DFT results

cubic barium tin oxide; PET-OMAD-S (machine-learned potential); cell volume V: 70.23 Å³; number of atoms in the cell: 5
Ba4Bi2PN (Amm2); DFT-PBE; cell volume V (Z = 2): 576.8 Å³
wurtzite zinc(II) sulfide; DFT-PBE; cell volume V: 80.79 Å³; number of formula units Z: 2; volume per atom: 20.20 Å³
Ti4C3Bi (R-3m); DFT-r2SCAN; cell volume V (hexagonal axes): 314.5 Å³; number of formula units Z: 3
YTaBr7Cl (P1); PET-OMat-S+D3(BJ) (machine-learned potential); cell volume V (Z = 1): 321.4 Å³
ScSbSTe2 (R3m); DFT (LDA); cell volume V (hexagonal axes, 15 atoms): 393.0 Å³
Hf7GaO (P3m1); DFT-r2SCAN; cell volume V (9 atoms): 172.9 Å³
Pb2Si3 (R-3m); DFT-r2SCAN; cell volume V (hexagonal axes): 830.6 Å³; number of formula units Z: 6
Ba3GeO5 (P-43m); DFT-r2SCAN; cell volume V: 172.8 Å³; number of formula units Z: 1; volume per atom: 19.20 Å³
Pb2TiHfO6 (Pmm2); DFT (LDA); cell volume V: 130.0 Å³; number of formula units Z: 1; volume per atom: 13.00 Å³
Pb2SnS4 (Ama2); AM05; cell volume V (28 atoms): 729.5 Å³; volume per atom: 26.05 Å³
Cu2CdSnTe3S (Cm); PET-OMat-S (machine-learned potential); cell volume V: 455.4 Å³; number of atoms in the cell: 16
In2Sc4GaN7 (Imm2); DFT-PBE; cell volume V: 329.4 Å³; number of formula units Z: 2
ZrSnS4 (P-3m1); PBE+D3(BJ); cell volume V (6 atoms): 132.7 Å³; volume per atom: 22.12 Å³
Hf2OsBi (P4/mmm); DFT-r2SCAN; cell volume V (4 atoms): 84.60 Å³
LaCO (C2/m); vdW-DF3-opt2; cell volume V: 204.1 Å³; number of atoms in the cell: 12
RuCo6Zn (P4/mmm); MACE-MPA-0 (machine-learned potential); cell volume V (Z = 1): 93.76 Å³
CSi2 (Imma); non-SCC DFTB (tight binding) (remark: doubtful: it relaxed to a cell whose proportions differ from the given one's by over 8%); cell volume V: 185.2 Å³; number of atoms in the cell: 12
Sc2AuAl3 (R-3m); DFT-PBEsol; cell volume V (hexagonal axes, Z = 3): 317.4 Å³
SrCuTeO6 (P-31c); DFT-PBEsol; cell volume V (Z = 2): 243.4 Å³
VCo3Ga2 (P4/mmm); HSEsol; cell volume V: 66.38 Å³; number of formula units Z: 1
SrAgAl (Pnma); DFT-r2SCAN; cell volume V (Z = 4): 296.2 Å³; volume per atom: 24.68 Å³
Chevrel-phase Mo6PbS8; GFN1-xTB (tight binding); cell volume V (hexagonal axes): 891.7 Å³; number of formula units Z: 3
In2SeS2 (P-3m1); r²SCAN+rVV10; cell volume V: 254.8 Å³; number of atoms in the cell: 10
La3Lu2Ga3O12 garnet; DFT-r2SCAN; cell volume V (160 atoms): 2218 Å³; volume per atom: 13.86 Å³
MoRh9 (P-6m2); DFT-r2SCAN; cell volume V: 139.3 Å³; number of atoms in the cell: 10; volume per atom: 13.93 Å³
Sn5SiC6 (P31m); MACE-MPA-0 (machine-learned potential); cell volume V (Z = 1): 183.7 Å³
KLi2SnF8 (P-1); DFT-r2SCAN; cell volume V: 165.8 Å³; number of formula units Z: 1
lead sulphide (P63/mmc); DFT (LDA); cell volume V: 101.5 Å³; number of atoms in the cell: 4; volume per atom: 25.37 Å³
HgGa2O4 (Fd-3m); DFT-r2SCAN; cell volume V (56 atoms): 656.9 Å³
HfW2N (P4/nmm); DFT-r2SCAN; cell volume V: 111.1 Å³; number of formula units Z: 2
AgTaWO6 (R3); DFT-HSE06; cell volume V (hexagonal axes, Z = 3): 349.4 Å³